Crystal & Symmetry & Theory & Result \\
\hline
PRb$_{3}$ & No. 194 & r2SCAN+rVV10 & E$_{hull}$ 0.0 meV per atom; cohesive energy E$_{c}$ 1.81 eV atom⁻¹; crystal density 3.03 g/cc \\
AuF$_{5}$Ni & No. 15 & r2SCAN+U & avg. Bader vol. (Ni) 9.3 Å³; avg. Bader vol. (Au) 17.4 Å³; avg. Bader vol. (F) 12.9 Å³ \\